| Compound | Space group | Method | Range-separation parameter [Å⁻¹] |
|---|---|---|---|
| lithium beryllium hydride Li$_{2}$BeH$_{4}$ | I4$_{1}$/a, tetragonal | a fit to the RPA's screening (on r2SCAN's bands) | 1.14 |
| Cd$_{2}$AlPN$_{4}$ | I$\bar{4}$, tetragonal | a fit to the RPA's screening (on r2SCAN's bands) | 1.43 |
| KAg2PS4 | I-42m | a fit to the RPA's screening (on r2SCAN's bands) | 1.28 |
| BaSb$_{2}$S$_{4}$ | Imm2, orthorhombic | a fit to the RPA's screening (on r2SCAN's bands) | 1.19 |
| sodium copper aluminum phosphide Na$_{2}$CuAlP$_{2}$ | Ibam, orthorhombic | a fit to the RPA's screening (on r2SCAN's bands) | 1.20 |
| lead hafnium oxide PbHfO$_{3}$ | R3c, rhombohedral | a fit to the RPA's screening (on r2SCAN's bands) | 1.39 |
| thallium indium chloride Tl$_{3}$InCl$_{4}$ | R$\bar{3}$m, rhombohedral | a fit to the RPA's screening (on r2SCAN's bands) | 1.21 |
| CdS2O7 | C2 | a fit to the RPA's screening (on r2SCAN's bands) | 1.40 |